First-principles data

| Crystal | Theory | Remark | Computed bandgap energy with band tails omitted [eV] |
|---|---|---|---|
| glassy Ge<sub>34</sub>Te<sub>66</sub> | r²SCAN+D3 | a learned potential made the glass | 0.895 |